LDA run on CsHg4As3 (P4/mmm) finished: density = 9.427 g/cm^3, nearest-neighbor distance averaged over all atoms = 2.876 angstrom, unit-cell edge length a = 4.728 angstrom, lattice parameter c = 9.141 angstrom, mean distance d_avg of the 8 nearest atoms from the Hg site = 3.042 angstrom
r2SCAN run on Cs2RbAg3Sb2 (R-3m) finished: E_f = -0.41 eV per atom